Simulation summary

FeY₂C₂ (C2/m, no. 12)
functional: DFT-PBEsol
unit cell volume (Z = 4): 301.7 Å³

Au₄CaBa (P6/mmm, no. 191)
functional: DFT (r2SCAN)
unit cell volume: 152.5 Å³
number of formula units Z: 1

Sn₆PdCo (R3̄, no. 148)
functional: optPBE-vdW
unit cell volume (hexagonal axes, 24 atoms): 595.4 Å³
volume per atom: 24.81 Å³

ZrCu (Pm3̄m, no. 221)
functional: DFT-PBEsol
unit cell volume: 33.60 Å³
number of formula units Z: 1
volume per atom: 16.80 Å³

Mg₆Cd₂S₅Te₃ (P3m1, no. 156)
functional: DFT-PBEsol
unit cell volume: 427.0 Å³
number of formula units Z: 1
volume per atom: 26.69 Å³

alpha-Ta₅Si₃
functional: revTPSS
unit cell volume (32 atoms): 498.9 Å³

Pd₂Pt₂Fe₇Mn₃ (P4mm, no. 99)
functional: SevenNet-l3i5 (machine-learned potential)
remark: not the ground state
unit cell volume: 175.4 Å³
number of formula units Z: 1
volume per atom: 12.53 Å³

Sc3Hf2Se6 (C2/m)
functional: r²SCAN+rVV10
unit cell volume: 467.9 Å³
number of atoms in the cell: 22

AlNaSe₂ (I4̄2d, no. 122)
functional: DFT (r2SCAN)
unit cell volume (Z = 4): 418.6 Å³

Ga₃PtSr (Cmcm, no. 63)
functional: DFT-PBEsol
unit cell volume: 394.4 Å³
number of atoms in the cell: 20

GaCrAg₂F₈ (Cmmm, no. 65)
functional: PET-OMat-S (machine-learned potential)
unit cell volume: 361.7 Å³
number of formula units Z: 2
volume per atom: 15.07 Å³

CuBaO (I4/mmm, no. 139)
functional: DFT-PBE
unit cell volume: 495.8 Å³
number of formula units Z: 8

Al₂Pt₃Sr (P6/mmm, no. 191)
functional: optB88-vdW
unit cell volume: 111.6 Å³
number of atoms in the cell: 6

KInTe₂O₆ (Pnma, no. 62)
functional: hybrid DFT (HSE06)
unit cell volume (Z = 4): 667.6 Å³

MgHg4Se4Te (I-4m2)
functional: DFT (r2SCAN)
unit cell volume: 601.0 Å³
number of atoms in the cell: 20
volume per atom: 30.05 Å³

Al₂BiLaO₆ (P4₂/mcm, no. 132)
functional: DFT (r2SCAN)
unit cell volume: 215.9 Å³
number of atoms in the cell: 20
volume per atom: 10.79 Å³

InGa5P3As3 (P3m1)
functional: PET-MAD-S 1.6 (machine-learned potential)
unit cell volume (12 atoms): 268.8 Å³

SnHg₂GeAs₄ (I4̄2m, no. 121)
functional: MS1
unit cell volume: 431.1 Å³
number of formula units Z: 2
volume per atom: 26.94 Å³

GaCl₂I (P1̄, no. 2)
functional: DFT (LDA)
unit cell volume: 234.2 Å³
number of formula units Z: 2

face-centered cubic Pd
functional: vdW-DF-cx
unit cell volume (4 atoms): 58.68 Å³

Ge₅Si (I4̄m2, no. 119)
functional: DFT-PBEsol
unit cell volume: 267.1 Å³
number of formula units Z: 2

RhScLiAs (F4̄3m, no. 216)
functional: DFT-PBEsol
unit cell volume: 230.5 Å³
number of atoms in the cell: 16

V₂PdZnO₆ (Cm, no. 8)
functional: r²SCAN+U
unit cell volume: 1848 Å³
number of formula units Z: 16

Mg₅STe₄ (Imm2, no. 44)
functional: DFT (LDA)
unit cell volume (20 atoms): 600.3 Å³

Mn2Ru4Al3In3 (I4/mmm)
functional: hybrid DFT (HSE06)
unit cell volume (24 atoms): 377.0 Å³

In₃Te₄I (C2, no. 5)
functional: r²SCAN+rVV10
unit cell volume: 598.1 Å³
number of formula units Z: 2

GaAl6NSb6 (Cm)
functional: DFT (r2SCAN)
unit cell volume (Z = 2): 719.7 Å³
volume per atom: 25.70 Å³

Ag₄ZrMg₅ (P4/mmm, no. 123)
functional: DFT (r2SCAN)
unit cell volume (Z = 1): 189.6 Å³
volume per atom: 18.96 Å³

ZnNi₈Si₂ (Immm, no. 71)
functional: DFT (r2SCAN)
unit cell volume: 241.6 Å³
number of atoms in the cell: 22
volume per atom: 10.98 Å³

Hg₂SiGePAs₃ (P1, no. 1)
functional: PET-OMat-S (machine-learned potential)
unit cell volume: 199.5 Å³
number of formula units Z: 1
volume per atom: 24.94 Å³

Pb₄SSe₂Te (P2/m, no. 10)
functional: HISS
unit cell volume: 237.8 Å³
number of formula units Z: 1

GaAlSn₆N₂ (Amm2, no. 38)
functional: DFT-PBEsol
unit cell volume: 400.8 Å³
number of atoms in the cell: 20